Simulation summary

crystal  symmetry  method  result
BaAl2Si2O8  P4222  DFT (PBEsol)  conventional cell volume (26 atoms) 434.2 Å³
MoSTe  R3m  r²SCAN+D3(BJ)  conventional cell volume (hexagonal axes, 9 atoms) 189.5 Å³
Lu4PNCl4  P-3m1  r²SCAN+rVV10  conventional cell volume (10 atoms) 208.3 Å³
BaAuO2 (barium gold oxide)  P63/mmc  DFT (r2SCAN)  conventional cell volume 186.0 Å³; number of atoms in the cell 8; volume per atom 23.26 Å³
InBN2  P3m1  DFT (PBE)  conventional cell volume (Z = 1) 42.95 Å³; volume per atom 10.74 Å³
Pt3Cd2  P-3m1  DFT (PBEsol)  conventional cell volume 81.33 Å³; number of atoms in the cell 5; volume per atom 16.27 Å³
intermetallic Mo3Rh  Pm-3n  SevenNet-0 (machine-learned potential)  conventional cell volume 124.1 Å³; number of atoms in the cell 8
YSc2GaN4 (yttrium scandium gallium nitride)  R3m  PET-OMAD-S (machine-learned potential)  conventional cell volume (hexagonal axes, 24 atoms) 275.1 Å³; volume per atom 11.46 Å³
Cu2ZnIn2Se5 (copper zinc indium selenide)  Cm  DFT (r2SCAN)  conventional cell volume 484.3 Å³; number of formula units Z 2
MoMnB2 (molybdenum manganese boride)  I41md  DFT (PBE)  conventional cell volume (Z = 4) 151.5 Å³; volume per atom 9.467 Å³
TiNiP (titanium nickel phosphide)  P-6m2  DFT (PBEsol)  conventional cell volume (Z = 1) 38.41 Å³; volume per atom 12.80 Å³
Sr5Au2O8 (strontium gold oxide)  I4/mmm  hybrid DFT (HSE06)  conventional cell volume (Z = 2) 453.3 Å³; volume per atom 15.11 Å³
HfZr2Ti5N4 (hafnium zirconium titanium nitride)  Amm2  DFT (PBEsol)  conventional cell volume 320.0 Å³; number of atoms in the cell 24
Mo2Se3Te  Cm  PBE+D3(BJ)  conventional cell volume 498.7 Å³; number of formula units Z 4
orthorhombic CuGeO3  -  r²SCAN+U+rVV10  conventional cell volume 116.4 Å³; number of atoms in the cell 10
Mg4LaGe3 (magnesium lanthanum germanide)  P4/mmm  r²SCAN+SOC  conventional cell volume 175.8 Å³; number of formula units Z 1